{"formula": "ZnPdF6", "sg": "R-3", "xc": "r²SCAN+rVV10", "net magnetization [μB per atom]": 0.00}
{"formula": "C11H14N2O2", "sg": "C2/c", "xc": "r²SCAN+rVV10", "energy above the ground-state hull [meV/atom]": 208, "E_coh [eV/atom]": 4.74, "mass per unit volume [g/cm³]": 1.39}
{"formula": "GeBi2S2Te2", "sg": "Pmm2", "case": "at 0.5 GPa", "xc": "r2SCAN meta-GGA", "cell volume per atom [Å^3/atom]": 30.5}
{"formula": "MoFeGe", "sg": "F-43m", "xc": "r2SCAN meta-GGA", "bulk modulus [GPa]": 219}
{"formula": "ordered CuIn0.5Ga0.5TeSe", "sg": "C2", "xc": "r²SCAN with spin–orbit coupling", "remark": "The undoped crystal's own electrons and holes change the coefficient by 10 μV/K or more up to 10¹⁹ per cm³ at 600 K and up to 10¹⁹ at 900 K, and the second set's often at heavier doping and lower temperature too. Those values, of which some even have their sign reversed, hang on the gap, and on giving electrons and holes the same relaxation time. r2SCAN usually makes a gap too narrow. HSE06 gives these bands a gap of 0.84 eV", "S_undoped(300 K) with DOS scattering [μV/K]": -436, "S_undoped(600 K) with DOS scattering [μV/K]": -209, "S_undoped(900 K) with DOS scattering [μV/K]": -138}
{"formula": "MoSe2", "sg": "P42/mnm", "xc": "DFT-LDA", "density of electronic states g(E) within roughly 0.2 eV on either side of the Fermi level [states/eV per atom]": 0.743}
{"formula": "Ti3NbS8", "sg": "R-3m", "xc": "r²SCAN+rVV10", "CIELAB lightness L*": 69, "redness (a*)": -2, "CIELAB b*": 24, "chroma (C*ab)": 24}
{"formula": "Sc2Ni2Ge", "sg": "Immm", "case": "+3% biaxial strain in the (010) plane, other dimensions held", "xc": "r2SCAN meta-GGA", "calculated energy gap [eV]": 0.00}